r²SCAN gives InPtRhMn in I-4m2 an electrons per atom (filled shells, In 5s) of 1.2, a band centre from the Fermi level (filled shells, In 5s) of -6.82 eV, an electrons per atom (filled shells, In 5p) of 2.3 and a band centre from the Fermi level (filled shells, In 5p) of -4.07 eV.
r²SCAN predicts that IrRhCrV in Pmmm has an electrons per atom (filled shells, V 3d) of 3.8, a band centre from the Fermi level (filled shells, V 3d) of -2.31 eV, an electrons per atom (filled shells, Cr 3d) of 4.9, a band centre from the Fermi level (filled shells, Cr 3d) of -2.28 eV, an electrons per atom (filled shells, Rh 4d) of 8.2 and a band centre from the Fermi level (filled shells, Rh 4d) of -3.28 eV.
r²SCAN predicts that CuPdBaP2 in I-4m2 has an electrons per atom (filled shells, Ba 5p) of 6.0, a band centre from the Fermi level (filled shells, Ba 5p) of -12.98 eV, an electrons per atom (filled shells, Pd 4d) of 9.4, a band centre from the Fermi level (filled shells, Pd 4d) of -3.17 eV, an electrons per atom (filled shells, Cu 3d) of 9.8 and a band centre from the Fermi level (filled shells, Cu 3d) of -2.96 eV.
r²SCAN predicts that Sn3RhRu2Mg3 in P-62m has an electrons per atom (filled shells, Sn 5p) of 3.0 and a band centre from the Fermi level (filled shells, Sn 5p) of -3.44 eV.
r²SCAN gives Ni10GeB3 in Fm-3m an electrons per atom (filled shells, Ni 3d) of 8.8, a band centre from the Fermi level (filled shells, Ni 3d) of -2.19 eV, an electrons per atom (filled shells, Ge 4s) of 1.5, a band centre from the Fermi level (filled shells, Ge 4s) of -9.74 eV, an electrons per atom (filled shells, Ge 4p) of 3.1 and a band centre from the Fermi level (filled shells, Ge 4p) of -4.62 eV.
r²SCAN predicts that AuPm3O6 in P-1 has an electrons per atom (filled shells, Pm 5d) of 1.2, a band centre from the valence band top (filled shells, Pm 5d) of -2.43 eV, an electrons per atom (filled shells, Au 5d) of 8.8, a band centre from the valence band top (filled shells, Au 5d) of -3.88 eV, an electrons per atom (filled shells, O 2p) of 4.9 and a band centre from the valence band top (filled shells, O 2p) of -1.94 eV.
r2SCAN+rVV10 predicts that AsOF3 in P1 has an electrons per atom (filled shells, As 4s) of 0.6, a band centre from the valence band top (filled shells, As 4s) of -9.08 eV, an electrons per atom (filled shells, As 4p) of 1.0, a band centre from the valence band top (filled shells, As 4p) of -5.08 eV, an electrons per atom (filled shells, O 2p) of 4.9 and a band centre from the valence band top (filled shells, O 2p) of -2.13 eV.
r2SCAN+rVV10 gives C11H8Cl2N2O2 in P-1 an electrons per atom (filled shells, N 2p) of 3.2, a band centre from the valence band top (filled shells, N 2p) of -5.13 eV, an electrons per atom (filled shells, Cl 3p) of 5.1 and a band centre from the valence band top (filled shells, Cl 3p) of -3.41 eV.